Computed values

ilmenite-type MnGeO3 (space group #148) / r2SCAN / net magnetic moment μ: 0.00 Bohr magnetons per atom
tetragonal BaCo2Ge2 (space group #139) / r2SCAN / net magnetic moment μ: 0.00 Bohr magnetons per atom
tetragonal Co5Pd4 (space group #139) / LDA / net magnetic moment μ: 1.16 Bohr magnetons per atom
rhombohedral Pa2NpO7 (space group #166) / r2SCAN / net magnetic moment μ: 0.30 Bohr magnetons per atom
orthorhombic HfVNi2Ge2 (space group #25), 1 + 1 superlattice / OFR2 / net magnetic moment μ: 0.27 Bohr magnetons per atom
orthorhombic NiRuRh4 (space group #47) / r2SCAN / net magnetic moment μ: 0.00 Bohr magnetons per atom
tetragonal Sm2CrMoO8 (space group #119), +1.5% uniaxial strain along [001] / HSE06 / net magnetic moment μ: 1.00 Bohr magnetons per atom
Ni3Ga7 (space group Im-3m) / PBEsol / net magnetic moment μ: 0.00 Bohr magnetons per atom